Simulation summary

When Ag₂Zn₂Fe(PO₄)₃ (space group No. 9) is calculated with DFT (PBEsol), the bulk modulus is 125 GPa.
When MgPd₂Sb₂ (space group No. 59) is calculated with DFT (r2SCAN), the states at the Fermi level is 0.50 per eV per atom.
When Pt₃AgSi₆ (space group No. 166) is calculated with DFT (PBEsol), the volume is 16.4 Å³/atom.
We ran DFT (r2SCAN) on Sr₂Ir₄ZnGe₃ (space group No. 115) and found that its electrons per atom (filled shells, Ge 4p) is 3.0 and its band centre from the Fermi level (filled shells, Ge 4p) is -3.99 eV.
We ran DFT (r2SCAN) on FeCo₄Pt₃ (space group No. 71) and found that its shear modulus is 93.5 GPa, its Young's modulus is 246 GPa, its Poisson ratio is 0.32, its density is 14.1 g/cm³, its hydrostatic bulk modulus is 222 GPa and its universal anisotropy index is 0.67.
We ran r2SCAN shifted to the HSE06 gap with spin–orbit coupling on AgBiO₂ (space group No. 194) and found that its refractive index at long wavelengths is 2.46, its electronic permittivity is 6.03, its refractive index at 589 nm is 2.67, its birefringence at long wavelengths is 0.206, its birefringence at 589 nm is 0.309 and its onset of direct absorption at 1 per μm is 2.84 eV.
We ran PBEsol+D3(BJ) on ordered Hg₀.₅Mg₀.₅S (space group No. 160) and found that its hole mass (harmonic mean over directions) is 0.293 m_e.
We ran r2SCAN with spin–orbit coupling on electrons in CaLa₂PdO₆ (space group No. 14) and found that its Seebeck coefficient at 300 K (doping 1e+18 per cm³) is -716 μV/K, its Seebeck coefficient at 300 K (doping 1e+19 per cm³) is -518 μV/K, its Seebeck coefficient at 300 K (doping 1e+20 per cm³) is -323 μV/K and its Seebeck coefficient at 300 K (doping 1e+21 per cm³) is -147 μV/K.
We ran HSE06 with spin–orbit coupling on In0.5625Al0.4375As0.4375Sb0.5625/Al0.0625Ga0.9375Sb on GaSb(001) and found that its electron barrier from the first layer into the second is 0.106 eV, its hole barrier from the first layer into the second is -0.340 eV, its theoretical first layer's gap is 0.874 eV and its theoretical second layer's gap is 0.640 eV.
When C₁₄H₁₈Ag₂I₄N₂ (space group No. 2) is calculated with r2SCAN+rVV10, the elastic constant (C11) is 17.6 GPa, the elastic constant (C12) is 10.7 GPa, the elastic constant (C13) is 9.7 GPa, the elastic constant (C22) is 21.5 GPa, the elastic constant (C23) is 9.4 GPa and the elastic constant (C33) is 29.3 GPa.
We ran r2SCAN+rVV10 on BaMnP₂Se₈ (space group No. 147) and found that its bulk over shear modulus is 1.43, its longitudinal sound speed is 3.69 km/s, its transverse sound speed is 2.22 km/s, its mean sound speed is 2.45 km/s, its Debye temperature is 251 K and its minimum lattice thermal conductivity is 0.54 W/(m K).
We ran DFT (r2SCAN) on Ti4FePt5 (space group P4/mmm) and found that its colour CIELAB (L*) is 75, its colour CIELAB (a*) is 1, its colour CIELAB (b*) is 1 and its colour CIELAB (C*) is 2.
When Ag4Au3In (space group C2/m) is calculated with DFT (r2SCAN), the permittivity at 633 nm (ε1) is -18 and the permittivity at 633 nm (ε2) is 6.5.
We ran DFT (r2SCAN) on interstitial H in LaNiGa (space group P4/nmm) and found that its change of the cell's net moment with one H atom added is 0.00 μB.
When Zr₄W₂Al₃C₃ (space group No. 15) is calculated with DFT (r2SCAN), the plasma frequency is 2.47 eV, the rms Fermi velocity is 3.34 ×10⁵ m/s, the resistivity times mean free path is 29.2 ×10⁻¹⁶ Ω m², the lowest plasma frequency is 1.75 eV, the highest plasma frequency is 2.96 eV and the resistivity times mean free path along best axis is 21.2 ×10⁻¹⁶ Ω m².
We ran r2SCAN+rVV10 on Bi₃GaSe₆ (space group No. 36) and found that its bulk modulus is 51 GPa.